Simulation summary

- rubidium thorium selenide (RbTh2Se6) (Immm, No. 71): r2SCAN+rVV10 interband ε2 (3 eV) 1.9, interband ε2 (5 eV) 5.4
- strontium palladium antimonide (Sr3Pd7Sb2) (P2/m, No. 10): r2SCAN interband ε2 (3 eV) 8.9, interband ε2 (5 eV) 4.2
- zinc silicide (Zn2Si) (Fm-3m, No. 225): PET-OMat-S (machine-learned potential) energy of formation 0.11 eV/atom
- CuZn2InSe4 (I-42m): HSE06 volume 24.0 Å³/atom
- strontium platinum germanide (SrPtGe) (P2_13, No. 198): r2SCAN net moment 0.00 μB/atom
- Rb4AuICl2 (P2/m, No. 10): r2SCAN+rVV10 energy above hull 45 meV/atom, cohesive energy 2.99 eV/atom, density 3.86 g/cm³, formation energy with spin-orbit coupling -1.568 eV/atom
- potassium lithium zirconium oxide (K2Li2ZrO4) (C2/m, No. 12): r2SCAN mean Bader basin volume (K) 18.1 Å³, mean Bader basin volume (Li) 2.7 Å³, mean Bader basin volume (Zr) 10.3 Å³, mean Bader basin volume (O) 16.1 Å³
- ZrSnO4 (C2/c): r2SCAN with spin–orbit coupling valence spin splitting 0.00 meV, valence spin splitting coefficient α 0.00 eV Å, conduction spin splitting 0.00 meV, conduction spin splitting coefficient α 0.00 eV Å